Crystal	Symmetry	System	Theory	Remark	Result	observed
ZnSe2O5	C2/c	-	r2SCAN	-	elastic modulus c11 131 GPa; elastic modulus c12 43.5 GPa; elastic modulus c13 23.7 GPa; elastic modulus c22 130 GPa; elastic modulus c23 37.8 GPa; elastic modulus c33 51.9 GPa	-
Al4GaZn3La2	P-4m2, no. 115	-	r2SCAN	-	rigidity modulus 46.1 GPa; Young's modulus of elasticity 115 GPa; Poisson's ratio ν 0.25; calculated density 5.42 g cm⁻³; B 77.7 GPa; universal anisotropy factor A_U 0.38	-
In3Se4	R-3m	-	r²SCAN+rVV10	-	(ρλ)_max (worst transport axis) 277 ×10⁻¹⁶ Ω m²	-
TlRbO2	R-3m, no. 166	-	r2SCAN	-	cell volume per atom 16.8 Å^3/atom	-
Nb5Se4 (110)/cubic ZrO2 (110) junction	-	-	r²SCAN+rVV10	-	shortest interfacial contact distance 2.06 Å; dipole potential step across the interface 1.06 eV	-
Zn2Sc6CN	Fm-3m, no. 225	-	r2SCAN	-	reflectance at 450 nm 53 %; reflectance at 550 nm 50 %; reflectance at 633 nm 47 %; reflectance at 650 nm 45 %	-
BiSb3Te6	R-3m, no. 166	holes	HSE06 + SOC	-	Seebeck coefficient α for a doping density of 1e+18/cm³ at 300 K 338 μV K⁻¹; Seebeck coefficient α for a doping density of 1e+19/cm³ at 300 K 274 μV K⁻¹; Seebeck coefficient α for a doping density of 1e+20/cm³ at 300 K 110 μV K⁻¹; Seebeck coefficient α for a doping density of 1e+21/cm³ at 300 K 23 μV K⁻¹	-
PtS2	R-3m	-	HSE06+D3	-	theoretical minimum direct band gap 1.92 eV; theoretical band gap including spin-orbit coupling 1.50 eV; calculated density 7.68 g cm⁻³; energy relative to the most stable decomposition products 29 meV/atom	PtS2 (P-3m1): band gap 0.95 eV, density 7.66 g/cm³ (298 K)
Mg3MoO6	R3	at 300 K	r2SCAN	-	a-axis lattice thermal conductivity 6.7 W m-1 K-1; κ_ph ∥ b 6.7 W m-1 K-1; κ_L along c 6.1 W m-1 K-1	-
Pd8Co	I4/mmm, no. 139	neutral B at an interstitial site, palladium-rich, 27 atoms/cell	r²SCAN+rVV10	doubtful: it includes the strain energy of another functional's geometry	formation energy E_f -0.80 eV	-
ZnGaAl2	P63/mmc	-	r2SCAN	-	hyperbolic window width 0.00 eV; mean imaginary part of the interband dielectric function from 800 to 2500 nm 127	-
RbGaAl2Cl8	R-3	-	r²SCAN+rVV10	-	VB1–VB2 splitting 0.89 eV	-
AlAgHg2Te4	I-42m, no. 121	-	PET-OMAD-S (machine-learned potential)	-	minimum optical phonon frequency ω_min at the Γ point (imaginary modes negative) 22.46 cm^-1	-
RbErSeO3Cl2	P21/c, no. 14	-	r2SCAN	-	elastic modulus c11 103 GPa; elastic modulus c12 26.0 GPa; elastic modulus c13 10.1 GPa; elastic modulus c22 100 GPa; elastic modulus c23 7.4 GPa; elastic modulus c33 31.0 GPa	-
Al6Cr5	Immm, no. 71	-	mBEEF	not the ground state	density of states N(E) averaged over approximately E_F ± 0.4 eV 0.406 states/eV per atom; spin polarization P close to the Fermi level -12.27 %; maximum site-projected spin moment 3.154 μB	-
RuCoNi	C2/m	(100) surface, 15.7 Å film	PBEsol	-	surface formation energy 2.72 J/m²	-
amorphous Si47La33Sr20 oxide	-	-	HSE06	a learned potential made the glass	theoretical E_g (with band tails) 5.573 eV	-
SnZnTb	P63/mmc, no. 194	-	r2SCAN	-	Tb 5d electron count per atom (filled states) 2.4; band center ε_5d − E_F of occupied Tb states -2.52 eV; Zn 3d electron count per atom (filled states) 9.9; band center ε_3d − E_F of occupied Zn states -7.91 eV; Sn 5s electron count per atom (filled states) 1.4; band center ε_5s − E_F of occupied Sn states -8.01 eV	-
Ir (111) on top of S-ended Ti2SC (0001) (211 MAX structure)	-	-	r²SCAN+rVV10	this method failed its lab check	work of separation 1.90 J/m²; W_ad (capped at 2γ_metal) 1.90 J/m²; wetting angle θ 110 deg	-
Pt3SnS2Se6	-	neutral Se monovacancy (site 2 of 6) in a sheet, simulation box of 36 atoms	LDA	-	theoretical widest gap in the density of states around E_F 0.516 eV; theoretical ε(lowest unoccupied) − ε(highest occupied) 0.516 eV	-
Ni4CaCs5F15	P63/mmc, no. 194	-	r²SCAN+U	-	electron density-of-states effective mass 15 m_0; CB effective density of states at 300 K 1.5e+21 cm^-3; energy separation to the next conduction band of the same spin 0.00 eV; energy of the opposite-spin conduction band minimum above the CBM 0.95 eV; m_h* (DOS) 16 m_0; effective density of states at the valence band edge at 300 K 1.6e+21 cm^-3	-
SrPa2N4	Cmcm	-	r2SCAN	-	m_e* along a 0.99 m_0; c-axis electron effective mass 1.4 m_0; electron effective mass along the b axis 1.6 m_0	-
Al2GaP2As	P3m1, no. 156	at a pressure of 1.5 GPa	GFN1-xTB (tight binding)	-	cell volume per atom 21.4 Å^3/atom	-
RbAgTc2O8	C2/m	-	r²SCAN shifted to the HSE06 gap	-	refractive index at 589 nm for light polarized nearly perpendicular to the ab plane 2.02; refractive index n at 6° from [100] (λ = 589 nm) 2.17; b-axis refractive index at 589 nm 2.20	-
MoN	P63/mmc	+2.4% biaxial strain in the (10-10) plane	PBEsol	-	minimum optical phonon frequency ω_min at the Γ point (imaginary modes negative) 97.39 cm^-1	-
PbCdSnTe3	P3m1	+3.6% biaxial strain in the (0001) plane, other dimensions held	HSE06	-	theoretical energy gap 0.73 eV	-
Ga2Ni4Ca3	C2/m, no. 12	-	r2SCAN	-	bare conduction-electron plasma energy E_p 4.08 eV; minimum unscreened plasma energy over polarizations 2.24 eV; lowest plasmon energy ħω_pl 11.97 eV; plasmonic quality factor −ε_1/ε_2 at 633 nm 0.30; total solar absorptance of an opaque surface 40 %; visible light transmittance of a 10 nm film 35 %	-
P-3m1 SrMg2N2(0001) on F-43m BP(111)B, fit 2	-	-	r²SCAN+rVV10	-	work of separation 3.00 J/m²; shortest interfacial contact distance 1.29 Å; dipole potential step across the interface -3.27 eV	-
SmCu3Fe4O12	Im-3	-	r²SCAN+U	-	bulk modulus 209 GPa	-
Ag2SrSiS4	I222, no. 23	-	r2SCAN	-	vibrational contribution to the free energy at 50 K 35 meV/atom; vibrational contribution to the free energy at 100 K 30 meV/atom; vibrational contribution to the free energy at 200 K 8 meV/atom; vibrational contribution to the free energy at 298 K -24 meV/atom; vibrational contribution to the free energy at 600 K -163 meV/atom; vibrational contribution to the free energy at 1000 K -407 meV/atom	-
WO2F2	Cc, no. 9	-	HSE06	-	theoretical minimum direct band gap 4.72 eV; theoretical band gap including spin-orbit coupling 3.80 eV; theoretical lowest direct energy gap with spin–orbit effects 4.67 eV	-
Zr6NiZn5	Immm	-	r2SCAN	-	Zr 4d electron count per atom (filled states) 3.5; band center ε_4d − E_F of occupied Zr states -1.83 eV; Ni 3d electron count per atom (filled states) 8.7; band center ε_3d − E_F of occupied Ni states -2.62 eV; Zn 3d electron count per atom (filled states) 9.9; band center ε_3d − E_F of occupied Zn states -7.35 eV	-